Calculated properties

Mg2GaAsN4 [No. 31], temperature: 500
functional: HSE
lattice thermal conductivity in its best direction at 500 K by the Boltzmann equation in HSE06: 36.12 W/(m K)
mean lattice thermal conductivity with one isotope of each element at 500 K by the Boltzmann equation in HSE06: 32.44 W/(m K)
share of the heat-carrying phonons' scattering that is by four-phonon collisions at 500 K by the Boltzmann equation in HSE06: 3.8 %
free path beyond which half of the heat is carried at 500 K by the Boltzmann equation in HSE06: 144.5 nm
lattice thermal conductivity along a at 500 K by the Boltzmann equation in HSE06: 36.12 W/(m K)
lattice thermal conductivity along b at 500 K by the Boltzmann equation in HSE06: 24.15 W/(m K)